Computed values

| Formula | Symmetry | Case | Method | Remark | Result |
|---|---|---|---|---|---|
| C6H9N3S2 | P21 | at 1 GPa | rVV10 | - | orientationally averaged effective hole mass (harmonic average) 7.062 m₀ |
| Ba2Si3O8 (dibarium trisilicate) | P21 | +1.5% (001) biaxial strain, out-of-plane dimension fixed | DFT-HSE06 | doubtful | orientationally averaged effective hole mass (harmonic average) 5.476 m₀ |
| Ta2Pt2AlIn | P-4m2 | - | DFT-PBEsol | doubtful | orientationally averaged effective hole mass (harmonic average) 0.194 m₀ |
| BeCd3S2Te2 | R3m | - | DFT-r2SCAN | - | orientationally averaged effective hole mass (harmonic average) 0.315 m₀ |
| Sr2SnS3 | C2/m | - | DFT-r2SCAN | - | orientationally averaged effective hole mass (harmonic average) 0.778 m₀; total energy with respect to the Immm-ordered phase 10.62 meV per atom |
| BaAlBO3F2 | P63/m | at 8 GPa | DFT-PBEsol | doubtful | orientationally averaged effective hole mass (harmonic average) 5.070 m₀ |
| MgCdHgTe3 | C2221 | - | SG4 | - | orientationally averaged effective hole mass (harmonic average) 0.175 m₀; GH 12.54 GPa; modulus of elasticity (Hill average) 34.00 GPa; Hill-averaged Poisson ratio 0.356; polycrystalline longitudinal sound velocity 3.093 km/s |
| BaCr2O5 | Pmmn | - | DFT-r2SCAN | - | orientationally averaged effective hole mass (harmonic average) 2.037 m₀; GH 40.02 GPa; modulus of elasticity (Hill average) 101.6 GPa; largest single-site spin moment (m_max) 1.593 Bohr magnetons; Hill-averaged Poisson ratio 0.270 |